Calculated properties

monoclinic Be2Si2AsP3 (space group C2, #5) by AFQMC on the volume (with the RPA's size correction) => bulk modulus by AFQMC 98.9 GPa, volume by AFQMC 17.10 Å³ per atom, correction by AFQMC to the volume -0.7 %
tetragonal Ag2CdSiO4 (space group I-4, #82) by AFQMC on the volume (with the RPA's size correction) => bulk modulus by AFQMC 100.6 GPa, volume by AFQMC 13.27 Å³ per atom, correction by AFQMC to the volume -0.2 %